Simulation summary

PBEsol gives Sc6SbAs3Se2 [C2, #5] a unit cell volume of 492.5 Å³ and a number of atoms in the cell of 24.
PBE predicts that ZnTe [R3c, #161] has a unit cell volume (hexagonal axes) of 1292 Å³ and a number of atoms in the cell of 36.
PET-OMat-S+D3(BJ) (machine-learned potential) predicts that MnZnTe2 [Cm, #8] has a unit-cell volume (Z = 2) of 235.1 Å³.
r²SCAN gives TaBiBa2O6 [I4/m, #87] a volume of the unit cell of 315.2 Å³, a number of formula units Z of 2 and a volume per atom of 15.76 Å³.